Simulation summary

compound  symmetry  functional  remark  electrical resistivity at 600 K from dynamical mean-field theory [μΩ cm]  S (DMFT, 600 K) [μV/K]
NiCrTe4  C2/m  r2SCAN+DMFT at 600 K with a fixed double counting, paramagnetic, with an assumed rate for phonons  with mostly assumed scattering  83  -1.9